Bi3Sr5Ba2O2 in I4/mmm, tetragonal by r2SCAN+rVV10 → volume 31 Å³/atom
Sn2Ni4YCa in P-6m2, hexagonal by r2SCAN meta-GGA → reflectance (450 nm) 44 %, reflectance (550 nm) 45 %, reflectance (633 nm) 51 %, reflectance (650 nm) 53 %
SrP3 in C2/m, monoclinic, interstitial H atom by r2SCAN with HSE06 band edges (remark: further charges may be stable) → transition level above valence band (+1/-1) 0.89 eV, transition level below conduction band (+1/-1) 0.08 eV
NbMnLi3O6 in C2, monoclinic by HSE06 hybrid DFT → sizes of the largest moments within atomic spheres (Mn) 2.63 μB